Simulation summary

We ran HSE06+SOC on p-type carriers in orthorhombic CuSScSe$_{2}$Sr in Cmcm and found that its maximum power factor per unit relaxation time (PF/τ) for Seebeck magnitudes ≥ 100 μV/K at room temperature is 4.3 ×10¹⁰ W/(m K² s) and its maximum power factor per unit relaxation time (PF/τ) for Seebeck magnitudes ≥ 100 μV/K at 600 K is 17 ×10¹⁰ W/(m K² s).
When p-type carriers in tetragonal MoO$_{8}$TiY$_{2}$ in I$\bar{4}$ is calculated with HSE06+SOC, the maximum PF/τ at room temperature is 21 ×10¹⁰ W/(m K² s), the maximum PF/τ at 600 K is 31 ×10¹⁰ W/(m K² s) and the maximum PF/τ at 900 K is 31 ×10¹⁰ W/(m K² s).
When electrons as charge carriers in stannite copper magnesium tin sulfide is calculated with r²SCAN+SOC (remark: The undoped crystal's own electrons and holes change the coefficient by 10 μV/K or more up to 10¹⁸ per cm³ at 900 K, and the second set's often at heavier doping and lower temperature too. Those values hang on the gap, and on giving electrons and holes the same relaxation time. r2SCAN usually makes a gap too narrow. HSE06 gives these bands a gap of 1.47 eV), the maximum PF/τ at room temperature is 2.2 ×10¹⁰ W/(m K² s), the maximum PF/τ at 600 K is 8.5 ×10¹⁰ W/(m K² s) and the maximum PF/τ at 900 K is 17 ×10¹⁰ W/(m K² s).
We ran HSE06+SOC on electrons in cubic perovskite CsYbF3 in Pm-3m and found that its maximum PF/τ at room temperature is 2.8 ×10¹⁰ W/(m K² s), its maximum PF/τ at 600 K is 7.6 ×10¹⁰ W/(m K² s) and its maximum PF/τ at 900 K is 14 ×10¹⁰ W/(m K² s).
We ran r²SCAN+SOC on electrons as charge carriers in orthorhombic barium gallate in Cmc2$_{1}$ and found that its maximum PF/τ at room temperature is 2.5 ×10¹⁰ W/(m K² s), its maximum PF/τ at 600 K is 7.0 ×10¹⁰ W/(m K² s) and its maximum PF/τ at 900 K is 13 ×10¹⁰ W/(m K² s).
When electrons in α-Bi2O2(SeO3) in Aem2 is calculated with HSE06+SOC, the maximum PF/τ at room temperature is 5.5 ×10¹⁰ W/(m K² s), the maximum PF/τ at 600 K is 12 ×10¹⁰ W/(m K² s) and the maximum PF/τ at 900 K is 15 ×10¹⁰ W/(m K² s).
When electrons as charge carriers in rhombohedral KTe$_{2}$Y in R$\bar{3}$m is calculated with r²SCAN+SOC, the maximum PF/τ at room temperature is 14 ×10¹⁰ W/(m K² s), the maximum PF/τ at 600 K is 37 ×10¹⁰ W/(m K² s) and the maximum PF/τ at 900 K is 64 ×10¹⁰ W/(m K² s).
We ran r²SCAN+SOC on p-type carriers in monoclinic O$_{2}$Sb$_{2}$Se$_{3}$Sr$_{2}$ in C2/m (remark: The undoped crystal's own electrons and holes change the coefficient by 10 μV/K or more up to 10¹⁸ per cm³ at 900 K, and the second set's often at heavier doping and lower temperature too. Those values hang on the gap, and on giving electrons and holes the same relaxation time. r2SCAN usually makes a gap too narrow. HSE06 gives these bands a gap of 1.12 eV) and found that its maximum PF/τ at room temperature is 7.3 ×10¹⁰ W/(m K² s), its maximum PF/τ at 600 K is 25 ×10¹⁰ W/(m K² s) and its maximum PF/τ at 900 K is 45 ×10¹⁰ W/(m K² s).